Computed values

With r²SCAN+rVV10, we obtain for gold tantalum telluride (AuTaTe5) in Cmcm a Fermi-level density of states g(E_F) in the presence of SOC of 0.28 per eV per atom. Calculations on YCuSi2 in Cmcm with DFT (r2SCAN) yield a volume of 17 Å³ per atom. Calculations on Na4Au2PAs in Amm2 with DFT-PBEsol yield a volume of 22 Å³ per atom. Calculations on Sc6N5 in C2/m with DFT (r2SCAN) yield a mean interband ε″ (800–2500 nm) of 8.7. Calculations on FrVOCl4 in C2 with r²SCAN+U+rVV10 yield a volume of 27 Å³ per atom. With r²SCANh, we obtain for potassium terbium zinc telluride (KTbZnTe3) in Cmcm (remark: 4f moments left out) a total magnetic moment per atom of 0.0 μ_B/atom. With DFT (r2SCAN), we obtain for Hg2Mg2STe2Se in Amm2 a wavenumber of the lowest-lying optical phonon at the Brillouin zone centre (negative if imaginary) of 21.16 1/cm. With r²SCAN+rVV10, we obtain for rubidium magnesium zinc phosphide (Rb2MgZnP2) in Ibam a m*_h,∥c of 0.47 mₑ, a hole effective mass along a of 0.54 mₑ and a m*_h,b of 6.8 mₑ. Calculations on Hf substituting for Mo in Ta7Mo in P4/mmm (1 in 4) with DFT (r2SCAN) yield a substitutional energy of 0.6 eV. With DFT (r2SCAN), we obtain for MgScPdSn in F-43m a wavenumber of the lowest-lying optical phonon at the Brillouin zone centre (negative if imaginary) of 31.12 1/cm. Calculations on a neutral Ge vacancy defect in GeAsSe in Pnna (site 4c at 0.25 0 0.23, Ge-rich) with r²SCAN+rVV10 yield a total moment difference (final − initial) of 0.0 μB. Calculations on bismuth tungsten oxide (Bi17W3O33) in P1 with r²SCAN+U yield a 11 component of the elastic stiffness tensor in Voigt notation of 51.8 GPa, a 12 component of the elastic stiffness tensor in Voigt notation of 28.0 GPa, a 13 component of the elastic stiffness tensor in Voigt notation of 29.1 GPa, a 22 component of the elastic stiffness tensor in Voigt notation of 106 GPa, a 23 component of the elastic stiffness tensor in Voigt notation of 40.1 GPa and a 33 component of the elastic stiffness tensor in Voigt notation of 111 GPa. Calculations on Se2S in P21 (at 300 K) with r²SCAN+rVV10 yield a lattice thermal conductivity κ_L of an individual 100 nm crystallite along the a axis of 0.70 W/(m K), a lattice thermal conductivity κ_L of an individual 100 nm crystallite along the b axis of 0.39 W/(m K) and a lattice contribution to the thermal conductivity along c within one grain of size 100 nm of 2.7 W/(m K). Calculations on Ca2Cu3SbO6 in R-3c with HSE06 with spin-orbit coupling, on the junction's k-mesh yield a theoretical E_g of the junction material (with SOC) of 2.78 eV. Calculations on TaNiSi in Pnma with DFT (r2SCAN) yield an imaginary part of the interband dielectric function at 3 eV of 15 and an imaginary part of the interband dielectric function at 5 eV of 11. With DFT (r2SCAN), we obtain for TaNbCAs in P63mc a Fermi-level density of states g(E_F) in the presence of SOC of 0.31 per eV per atom.